First-principles data

crystal & symmetry & theory & result \\
\hline
Cr$_2$Mo$_2$Te$_5$ & No. 2 & r2SCAN+rVV10 & volume of the conventional unit cell (54 atoms) 1329 Å³ \\
ordered SnSe$_{0.8}$Te$_{0.2}$ & No. 166 & DFT-PBEsol & volume of the conventional unit cell (hexagonal axes, 30 atoms) 815.9 Å³ \\
PbGeC$_2$ & No. 186 & PET-OMat-S (machine-learned potential) & volume of the conventional unit cell 123.8 Å³; number of atoms in the cell 8 \\
nickel & No. 225 & DFT-PBEsol & volume of the conventional unit cell (4 atoms) 41.55 Å³ \\